[r2SCAN and HSE06] KP2S7V (space group C2, No. 5): largest longitudinal e = 0.35 C/m², largest longitudinal d = 10.0 pC/N, largest longitudinal g = 80.2 mV m/N, largest thickness coupling k2 = 1.8 %, largest shear thickness coupling k2 = 8.4 %, largest clamped film e31f = 0.50 C/m²
[r²SCAN] LiAlGe (space group F-43m): largest longitudinal e = 0.60 C/m², largest longitudinal d = 4.7 pC/N, largest shear d = 8.2 pC/N, size of hydrostatic d = 0.0 pC/N, largest longitudinal g = 30.8 mV m/N, largest thickness coupling k2 = 1.6 %
[r2SCAN+U and HSE06] CrGeSbO6 (space group P42nm): largest longitudinal e = 0.02 C/m², largest longitudinal d = 0.1 pC/N, largest shear d = 0.2 pC/N, size of hydrostatic d = 0.0 pC/N, largest longitudinal g = 0.8 mV m/N, largest thickness coupling k2 = 0.0 %
[r2SCAN+U and HSE06] CrMoO6V2 (space group R3, No. 146): largest longitudinal e = 0.49 C/m², largest longitudinal d = 1.2 pC/N, largest shear d = 3.0 pC/N, size of hydrostatic d = 2.5 pC/N, largest longitudinal g = 9.8 mV m/N, largest thickness coupling k2 = 0.5 %
[r²SCAN] AsO4Zr (space group Cm, No. 8): largest longitudinal e = 0.34 C/m², largest longitudinal d = 3.1 pC/N, largest shear d = 7.1 pC/N, size of hydrostatic d = 1.1 pC/N, largest longitudinal g = 29.7 mV m/N, largest thickness coupling k2 = 0.8 %
[r²SCAN] BDy3O9W (space group P6_3, No. 173): largest longitudinal e = 0.72 C/m², largest longitudinal d = 4.7 pC/N, largest shear d = 10.8 pC/N, size of hydrostatic d = 2.4 pC/N, largest longitudinal g = 33.8 mV m/N, largest thickness coupling k2 = 1.7 %
[r2SCAN+rVV10 and r2SCAN] Ge3Se4Sr (space group Pm, No. 6): largest longitudinal e = 0.81 C/m², largest longitudinal d = 14.6 pC/N, largest shear d = 28.7 pC/N, size of hydrostatic d = 8.9 pC/N, largest longitudinal g = 54.5 mV m/N, largest thickness coupling k2 = 3.5 %
[r2SCAN+rVV10 and r2SCAN] Al2BiSb (space group I-42d): largest longitudinal e = 0.17 C/m², largest longitudinal d = 2.3 pC/N, largest shear d = 4.0 pC/N, size of hydrostatic d = 0.0 pC/N, largest longitudinal g = 19.2 mV m/N, largest thickness coupling k2 = 0.2 %
[r2SCAN and HSE06] CuO9S3 (space group Cc, No. 9): largest longitudinal e = 0.18 C/m², size of hydrostatic d = 0.3 pC/N, largest thickness coupling k2 = 1.1 %, largest clamped film e31f = 0.29 C/m², largest harvesting figure = 1.3 GPa
[r²SCAN] ordered Sr0.5Ca0.5SnO3 (space group Pmn2_1, No. 31): largest longitudinal e = 0.29 C/m², largest longitudinal d = 1.6 pC/N, largest shear d = 3.1 pC/N, size of hydrostatic d = 0.4 pC/N, largest longitudinal g = 12.4 mV m/N, largest thickness coupling k2 = 0.2 %
[r²SCAN] half-Heusler zirconium nickel tin (space group F-43m, No. 216): largest longitudinal e = 0.10 C/m², largest longitudinal d = 0.7 pC/N, largest shear d = 1.2 pC/N, size of hydrostatic d = 0.0 pC/N, largest longitudinal g = 3.1 mV m/N, largest thickness coupling k2 = 0.0 %
[r²SCAN] ordered inverse spinel magnesium orthotitanate: largest longitudinal e = 0.00 C/m², largest longitudinal d = 0.0 pC/N, largest shear d = 0.6 pC/N, size of hydrostatic d = 0.0 pC/N, largest longitudinal g = 0.0 mV m/N, largest thickness coupling k2 = 0.0 %
[r²SCAN] MgAgAs-type ErPtSb: largest longitudinal e = 0.41 C/m², largest longitudinal d = 3.5 pC/N, largest shear d = 6.1 pC/N, size of hydrostatic d = 0.0 pC/N, largest longitudinal g = 19.9 mV m/N, largest thickness coupling k2 = 0.5 %
[r2SCAN+rVV10 and r2SCAN] Ag2HgGeSe2S2 (space group C2): largest longitudinal e = 0.45 C/m², largest longitudinal d = 17.9 pC/N, largest shear d = 35.2 pC/N, largest longitudinal g = 120 mV m/N, largest thickness coupling k2 = 2.6 %, largest shear thickness coupling k2 = 14.6 %
[r²SCAN] ordered Ba0.5Sr0.5TiN2 (space group P4mm, No. 99): largest longitudinal e = 1.05 C/m², largest longitudinal d = 10.0 pC/N, largest shear d = 11.9 pC/N, size of hydrostatic d = 4.3 pC/N, largest longitudinal g = 48.5 mV m/N, largest thickness coupling k2 = 3.8 %
[r2SCAN+rVV10 and r2SCAN] BaAgAuGeS4 (space group C2): largest longitudinal e = 0.21 C/m², largest longitudinal d = 11.3 pC/N, largest shear d = 26.2 pC/N, size of hydrostatic d = 0.3 pC/N, largest longitudinal g = 98.5 mV m/N, largest thickness coupling k2 = 0.8 %